Formula, Symmetry, Theory, Remark, Result
PtIrGeSi, Pm, SevenNet-0 (machine-learned potential), -, unit cell volume (8 atoms) 126.5 Å³
In, Im-3m, DFT (r2SCAN), -, unit cell volume 52.59 Å³; number of atoms in the cell 2
LiBF₄, Cmcm, r²SCAN+rVV10, -, unit cell volume 232.3 Å³; number of formula units Z 4; volume per atom 9.680 Å³
Co₃Pt₆NiPd₂, P-1, MACE-MPA-0 (machine-learned potential), -, unit cell volume 172.2 Å³; number of formula units Z 1
V₃MoN₂, P3m1, PET-MAD-S 1.6 (machine-learned potential), -, unit cell volume 64.43 Å³; number of formula units Z 1
ordered Cd₀.₇₅Zn₀.₂₅O, P1, DFT-PBE, "doubtful: the cells may differ in a second way, such as a distortion that only some of them made, so their differences needn't come from the stated change", unit cell volume (16 atoms) 209.8 Å³; volume per atom 13.11 Å³
Al₃PAs₂, C2/m, DFT (r2SCAN), -, unit cell volume (Z = 2) 209.6 Å³; volume per atom 17.47 Å³
BaSr₃, Fm-3m, DFT-PBEsol, -, unit cell volume 846.4 Å³; number of formula units Z 4
PbScO2F, Imma, DFT (r2SCAN), -, unit cell volume (20 atoms) 278.4 Å³; volume per atom 13.92 Å³
ZnTiBr₆, R-3, DFT-PBEsol, -, "unit cell volume (hexagonal axes, Z = 3) 607.2 Å³"
MgTiO3, Pm-3m, MACE-MPA-0 (machine-learned potential), -, unit cell volume 56.95 Å³; number of atoms in the cell 5
TiMnCoGe, F-43m, hybrid DFT (HSE06), -, unit cell volume 189.9 Å³; number of formula units Z 4
Ca₂ZnH₆, I4/mmm, PET-OMAD-S (machine-learned potential), -, unit cell volume (Z = 2) 173.1 Å³
ScCl₂, Fm-3m, PET-OMat-S (machine-learned potential), -, unit cell volume (12 atoms) 267.2 Å³
CaC2-type LuC2, I4/mmm, DFT (r2SCAN), -, unit cell volume 76.75 Å³; number of atoms in the cell 6
RbAg2PO4, I-42m, hybrid DFT (HSE06), -, unit cell volume 245.6 Å³; number of formula units Z 2; volume per atom 15.35 Å³
Ba₆MgZn₂In₃, Immm, hybrid DFT (HSE06), -, unit cell volume (24 atoms) 912.8 Å³
RuTaCN, Amm2, BEEF-vdW, -, unit cell volume 171.5 Å³; number of atoms in the cell 16
CrFe2B12, Pnnm, DFT (r2SCAN), -, unit cell volume 216.9 Å³; number of atoms in the cell 30
GeSi₂O₆, C2, DFT-PBEsol, -, unit cell volume (Z = 2) 234.8 Å³
1T-SnSe₂, -, AM05, it relaxed far from the starting structure, unit cell volume (Z = 1) 144.0 Å³
Ni8Si2As, C2/m, DFT (r2SCAN), -, unit cell volume (22 atoms) 244.4 Å³; volume per atom 11.11 Å³
CaZnAsI, Pmm2, PBE+D3(BJ), -, unit cell volume 136.6 Å³; number of formula units Z 1
Pd₂PtCu₂, Pm, EAM (force field), -, unit cell volume (10 atoms) 137.8 Å³